- Pb4GeSn3 (Cmm2): SevenNet-0 (machine-learned potential) unit-cell volume 621.8 Å³, number of formula units Z 2
- Rb2Pm2NpS6 (C2/m): r²SCAN+rVV10 unit-cell volume (Z = 2) 672.5 Å³
- Al2In2O8Sn (C2/m): PBEsol+D3 unit-cell volume 330.7 Å³, number of formula units Z 2, volume per atom 12.72 Å³
- F12P2Sn (Pa-3): HSE06+D3 unit-cell volume (60 atoms) 790.8 Å³, volume per atom 13.18 Å³
- Si2Ti3V2W (Pm): MACE-MPA-0 (machine-learned potential) (remark: doubtful) unit-cell volume (8 atoms) 117.6 Å³, volume per atom 14.69 Å³
- Al2As2BiIn (P3m1): r²SCAN unit-cell volume 164.9 Å³, number of atoms in the cell 6
- Ge3Te4 (R-3m): rev-vdW-DF2 unit-cell volume (hexagonal axes, Z = 3) 578.8 Å³
- Al2AuNb (P4/mmm): PET-OMat-S (machine-learned potential) unit-cell volume (Z = 1) 65.57 Å³, volume per atom 16.39 Å³
- IrSnV (F-43m): rSCAN unit-cell volume (12 atoms) 221.1 Å³
- NbFeNiIn (Imm2): HSE unit-cell volume (8 atoms) 120.8 Å³
- AgCNi2Ru (P4/mmm): r²SCAN unit-cell volume 58.91 Å³, number of atoms in the cell 5
- MoOs3 (Pm-3m): r²SCAN unit-cell volume (Z = 1) 57.64 Å³
- B4RhSc (Cmmm): r²SCAN unit-cell volume 226.8 Å³, number of atoms in the cell 24
- FeHfLiO6Zr (R3): r²SCAN+rVV10 unit-cell volume (hexagonal axes) 339.7 Å³, number of formula units Z 3
- Cd5S2Se2Te (R3m): HSE unit-cell volume (hexagonal axes) 861.4 Å³, number of atoms in the cell 30
- NaReS4 (I41/amd): GGA-PBE unit-cell volume (Z = 4) 702.0 Å³, volume per atom 29.25 Å³
- InKP2 (P21): r²SCAN+rVV10 unit-cell volume (8 atoms) 222.8 Å³, volume per atom 27.85 Å³
- BaAl2HfO6 (R32): MACE-MPA-0+D3(BJ) (machine-learned potential) unit-cell volume (hexagonal axes) 330.2 Å³, number of atoms in the cell 30
- Ni(PF6)2 (P-1): r²SCAN+U+rVV10 unit-cell volume (15 atoms) 161.1 Å³
- B2NP (P-6m2): LDA unit-cell volume 47.35 Å³, number of atoms in the cell 4, volume per atom 11.84 Å³
- N2RuTiV2 (Imm2): HSE unit-cell volume (Z = 2) 127.8 Å³
- PtSe (R3m): optB88-vdW unit-cell volume (hexagonal axes, 18 atoms) 361.9 Å³
- N4Ru3W (P-3m1): LDA unit-cell volume (8 atoms) 76.87 Å³, volume per atom 9.608 Å³
- hafnium disulphide (Fd-3m): rVV10 unit-cell volume 1116 Å³, number of formula units Z 16
- N2Sb2Zr3 (R-3m): r²SCAN unit-cell volume (hexagonal axes, Z = 3) 392.7 Å³, volume per atom 18.70 Å³
- SSeTeY2 (Imm2): MS0 unit-cell volume (10 atoms) 315.8 Å³, volume per atom 31.58 Å³
- aluminium sulfide (R-3): r²SCAN unit-cell volume (hexagonal axes) 528.2 Å³, number of formula units Z 6
- Ge2HgS2Te (P-3m1): GGA-PBEsol unit-cell volume 129.1 Å³, number of formula units Z 1, volume per atom 21.52 Å³
- Sb2SeTe2 (Pm): PET-OMat-S (machine-learned potential) unit-cell volume (Z = 2) 335.8 Å³
- AsCsNa2 (R-3m): HSE unit-cell volume (hexagonal axes) 415.1 Å³, number of atoms in the cell 12
- S4Se2Sn3 (R3): LDA (remark: doubtful: it relaxed to a cell whose proportions differ from the given one's by over 8%) unit-cell volume (hexagonal axes) 614.2 Å³, number of atoms in the cell 27
- CoGa5U (P4/mmm): r²SCAN+rVV10+SOC unit-cell volume (Z = 1) 115.9 Å³